DFT results

| crystal | symmetry | system | method | remark | result |
|---|---|---|---|---|---|
| Mg2Si2As3P | C2, monoclinic | V_Si | r²SCAN with HSE06 band edges | further charges may be stable | zero-phonon line energy E_ZPL for capture of an electron by the defect with charge +1 1.23 eV; average phonon energy for electron capture in charge state +1 24 meV |
| Sc2CdSe4 | Fd-3m, cubic | Sc_i | r²SCAN+rVV10 with HSE06 band edges | further charges may be stable | ZPL for capture of a valence-band hole (initial charge state +2) 1.02 eV; reorganisation energy λ for hole capture by a centre of charge +2 0.44 eV; emission peak energy for radiative hole capture in charge state +2 0.58 eV; FWHM at 300 K of the luminescence from hole capture by a centre of charge +2 0.36 eV |
| As2SeS2 | P21/c | Sn on As's site, site 4e at 0.29 0.67 0.98 | r²SCAN+rVV10 with HSE06 band edges | - | zero-phonon line energy E_ZPL for capture of an electron by the defect with charge 0 1.04 eV; reorganization energy for electron capture by the q = 0 defect 0.25 eV; average phonon energy for electron capture in charge state 0 28 meV; Huang–Rhys factor (lower bound) for electron capture in the 0 charge state 8.9; configuration-coordinate crossing-point barrier for electron capture by the 0 charge state 0.65 eV; PL band maximum ħω_max for radiative capture of a CBM electron in charge state 0 0.80 eV |
| Zn4BeS5 | I-4m2 | F on S's site, site 2c at 0 0.5 0.25 | r²SCAN with HSE06 band edges | - | ZPL for capture of a valence-band hole (initial charge state -1) 2.21 eV; reorganisation energy λ for hole capture by a centre of charge -1 0.82 eV; average phonon energy ⟨ħω⟩ for hole trapping at a defect of charge -1 27 meV; lower bound on the HR factor for hole capture at charge -1 30.6; classical barrier height Eb for nonradiative h⁺ capture at q = -1 0.59 eV; emission peak energy for radiative hole capture in charge state -1 1.39 eV |
| MgO2 | Pa-3, cubic | H_i | r²SCAN with HSE06 band edges | further charges may be stable | zero-phonon line energy E_ZPL for capture of an electron by the defect with charge 0 3.93 eV; reorganization energy for electron capture by the q = 0 defect 1.09 eV; average phonon energy for electron capture in charge state 0 76 meV; Huang–Rhys factor (lower bound) for electron capture in the 0 charge state 14.3; configuration-coordinate crossing-point barrier for electron capture by the 0 charge state 1.86 eV; PL band maximum ħω_max for radiative capture of a CBM electron in charge state 0 2.84 eV |
| SnBa5Te6 | C2/m, monoclinic | Te_i | r²SCAN+rVV10 with HSE06 band edges | further charges may be stable | zero-phonon line energy E_ZPL for capture of an electron by the defect with charge +1 1.68 eV; reorganization energy for electron capture by the q = +1 defect 0.52 eV; average phonon energy for electron capture in charge state +1 12 meV; configuration-coordinate crossing-point barrier for electron capture by the +1 charge state 0.65 eV; PL band maximum ħω_max for radiative capture of a CBM electron in charge state +1 1.16 eV; photoluminescence linewidth at 300 K for recombination of a conduction-band electron with the defect in charge state +1 0.39 eV |
| BeCN2 | I-42d, tetragonal | O_N | r²SCAN with HSE06 band edges | further charges may be stable | zero-phonon line energy E_ZPL for capture of an electron by the defect with charge 0 3.00 eV; reorganization energy for electron capture by the q = 0 defect 2.53 eV; average phonon energy for electron capture in charge state 0 77 meV; Huang–Rhys factor (lower bound) for electron capture in the 0 charge state 32.7; configuration-coordinate crossing-point barrier for electron capture by the 0 charge state 0.02 eV |
| ferroelectric NbLiO3 | - | Cr_Li | r²SCAN with HSE06 band edges | further charges may be stable | zero-phonon line energy E_ZPL for capture of an electron by the defect with charge +3 3.14 eV; reorganization energy for electron capture by the q = +3 defect 0.99 eV; average phonon energy for electron capture in charge state +3 76 meV; Huang–Rhys factor (lower bound) for electron capture in the +3 charge state 13.0; configuration-coordinate crossing-point barrier for electron capture by the +3 charge state 1.17 eV; PL band maximum ħω_max for radiative capture of a CBM electron in charge state +3 2.15 eV |
| Ca3SrO4 | Pm-3m, cubic | N_O, on the 1b lattice site at 0.5, 0.5, 0.5 | r²SCAN with HSE06 band edges | - | zero-phonon line energy E_ZPL for capture of an electron by the defect with charge 0 2.90 eV; reorganization energy for electron capture by the q = 0 defect 0.91 eV; average phonon energy for electron capture in charge state 0 49 meV; PL band maximum ħω_max for radiative capture of a CBM electron in charge state 0 2.00 eV |
| VTa9O25 | I-4, tetragonal | Vac_V | r²SCAN with HSE06 band edges | further charges may be stable | ZPL for capture of a valence-band hole (initial charge state -1) 2.10 eV; classical barrier height Eb for nonradiative h⁺ capture at q = -1 0.07 eV |
| AlYSr2Te5 | Cmc2_1, orthorhombic | Al_Y | r²SCAN+rVV10 with HSE06 band edges | - | ZPL for capture of a valence-band hole (initial charge state -1) 1.58 eV; reorganisation energy λ for hole capture by a centre of charge -1 0.29 eV; average phonon energy ⟨ħω⟩ for hole trapping at a defect of charge -1 16 meV; lower bound on the HR factor for hole capture at charge -1 17.8; classical barrier height Eb for nonradiative h⁺ capture at q = -1 1.44 eV; emission peak energy for radiative hole capture in charge state -1 1.29 eV |
| Sr4As2O | I4/mmm | Sr vacancy, site 4c at 0 0.5 0 | r²SCAN+rVV10 with HSE06 band edges | further charges may be stable | zero-phonon line energy E_ZPL for capture of an electron by the defect with charge -1 1.41 eV; reorganization energy for electron capture by the q = -1 defect 0.41 eV; average phonon energy for electron capture in charge state -1 22 meV; Huang–Rhys factor (lower bound) for electron capture in the -1 charge state 19.1; configuration-coordinate crossing-point barrier for electron capture by the -1 charge state 0.61 eV; PL band maximum ħω_max for radiative capture of a CBM electron in charge state -1 1.00 eV |